1. CsCl-type magnesia, at 8 GPa: r²SCAN hole conductivity effective mass (directional harmonic mean) 1.082 m0
2. InGa3Se4I4 (P1, triclinic): r2SCAN+D3(BJ) hole conductivity effective mass (directional harmonic mean) 0.654 m0, maximum phonon frequency at Γ (simulation cell) 275.6 cm⁻¹, mixing energy relative to GaSeI and InSeI in the C2/m structure 3.652 meV/atom
3. CdTiSeO6 (P312, trigonal): r²SCAN (remark: doubtful) hole conductivity effective mass (directional harmonic mean) 2.113 m0
4. Ba3SrBi2O (Immm, orthorhombic): PBEsol+D3 hole conductivity effective mass (directional harmonic mean) 0.150 m0, modulus of rigidity (Hill average) 21.59 GPa, VRH Young's modulus 54.87 GPa, maximum phonon frequency at Γ (simulation cell) 266.4 cm⁻¹, νH 0.271, vL (polycrystal) 3.245 km/s